Calculated properties

When magnesium copper silicide (Mg4CuSi) (I422, tetragonal) is calculated with PBEsol, the unit-cell volume (Z = 2) is 219.0 Å³. When silver tantalum oxide (AgTaO3) (R-3c, rhombohedral) is calculated with MACE-MPA-0 (machine-learned potential), the unit-cell volume (hexagonal axes, 30 atoms) is 375.2 Å³. We ran r2SCAN on CoCrGe2O6(OH)2 (P1, triclinic) and found that its unit-cell volume is 114.8 Å³, its number of formula units Z is 1 and its volume per atom is 8.200 Å³. We ran PW91 on intermetallic NbTaW2 (P4/mmm, tetragonal) and found that its unit-cell volume is 67.91 Å³ and its number of atoms in the cell is 4. We ran PET-OMAD-S (machine-learned potential) on lead zinc telluride (PbZnTe2) (R-3m, rhombohedral) and found that its unit-cell volume (hexagonal axes, 12 atoms) is 330.3 Å³. When MgMnFeS3 (P4/nmm) is calculated with r²SCAN+rVV10, the unit-cell volume (Z = 2) is 210.4 Å³ and the volume per atom is 17.53 Å³. We ran LDA on TiSi3C4 (P3m1, trigonal) and found that its unit-cell volume (8 atoms) is 86.25 Å³ and its volume per atom is 10.78 Å³. When CuAl2-type FeSn2 is calculated with BEEF-vdW, the unit-cell volume is 235.6 Å³ and the number of formula units Z is 4. We ran HSE06 on strontium copper silicide (SrCuSi) (P63/mmc, hexagonal) and found that its unit-cell volume is 137.8 Å³ and its number of formula units Z is 2. We ran r2SCAN on intermetallic Ti6Nb5Pd (Immm, orthorhombic) and found that its unit-cell volume (24 atoms) is 408.7 Å³ and its volume per atom is 17.03 Å³. We ran r²SCAN+D4 on AgI (F-43m) and found that its unit-cell volume (Z = 4) is 279.7 Å³. We ran HSE06+D3 on arsenolite (As4O6) (Fd-3m) and found that its unit-cell volume (80 atoms) is 1295 Å³ and its volume per atom is 16.19 Å³. When intermetallic PdCu2 (I4/mmm, tetragonal) is calculated with PET-OMAD-S (machine-learned potential), the unit-cell volume (Z = 2) is 74.45 Å³ and the volume per atom is 12.41 Å³. When intermetallic Ni7AuSn8 (P-3m1, trigonal) is calculated with PBEsol, the unit-cell volume (Z = 1) is 278.7 Å³. When beryllium silicide (Be8Si3) (Ibam, orthorhombic) is calculated with r2SCAN, the unit-cell volume (Z = 4) is 437.8 Å³. We ran r2SCAN on intermetallic Ta2RuAl3 (P63/mmc, hexagonal) and found that its unit-cell volume (Z = 2) is 183.1 Å³ and its volume per atom is 15.25 Å³. When strontium beryllium oxide (SrBe3O4) (P-62c, hexagonal) is calculated with r2SCAN, the unit-cell volume (Z = 2) is 162.6 Å³. We ran r2SCAN on cadmium zinc sulfide (CdZnS2) (Cm, monoclinic) and found that its unit-cell volume is 356.4 Å³ and its number of atoms in the cell is 16. When MgAlSiP3 (C222, orthorhombic) is calculated with r2SCAN, the unit-cell volume (24 atoms) is 497.3 Å³. When copper zirconium sulfide (Cu4ZrS4) (I-42m, tetragonal) is calculated with r2SCAN, the unit-cell volume (Z = 2) is 330.4 Å³. We ran r2SCAN on intermetallic SrZn2InSn (I4mm, tetragonal) and found that its unit-cell volume is 242.9 Å³ and its number of formula units Z is 2. When lanthanum molybdenum oxide (La2Mo3O12) (P-421m, tetragonal) is calculated with r2SCAN, the unit-cell volume (34 atoms) is 646.0 Å³ and the volume per atom is 19.00 Å³. When molybdenum oxide (Mo2O3) (Pbcn, orthorhombic) is calculated with r²SCAN+U, the unit-cell volume (Z = 12) is 714.0 Å³. We ran r²SCAN+rVV10 on Pb2Bi2O4Te (I4/mmm) and found that its unit-cell volume is 358.2 Å³ and its number of formula units Z is 2. When CsCl-type PdIn is calculated with B3LYP, the unit-cell volume is 36.96 Å³, the number of formula units Z is 1 and the volume per atom is 18.48 Å³. When cesium rubidium sodium antimonide (CsRbNaSb) (F-43m, cubic) is calculated with r²SCAN+rVV10, the unit-cell volume (Z = 4) is 596.8 Å³. We ran r²SCAN+rVV10 on NbReS3Se (P3m1, trigonal) and found that its unit-cell volume is 115.4 Å³ and its number of atoms in the cell is 6. When ScPb2NbO6 (Amm2) is calculated with r2SCAN, the unit-cell volume (Z = 2) is 280.0 Å³ and the volume per atom is 14.00 Å³. We ran r2SCAN on calcium yttrium sulfide (Ca2YS3) (P-3m1, trigonal) and found that its unit-cell volume is 133.3 Å³, its number of atoms in the cell is 6 and its volume per atom is 22.22 Å³. When WMo3Se8 (P-6m2) is calculated with GFN1-xTB (tight binding) (remark: doubtful: it relaxed to a cell whose proportions differ from the given one's by over 8%), the unit-cell volume is 236.9 Å³ and the number of atoms in the cell is 12. We ran r²SCAN+rVV10 on TeCl (C2/m, monoclinic) and found that its unit-cell volume (16 atoms) is 469.6 Å³. We ran HSE06 on copper cadmium aluminum sulfide (CuCdAlS3) (Cm, monoclinic) and found that its unit-cell volume (12 atoms) is 248.9 Å³.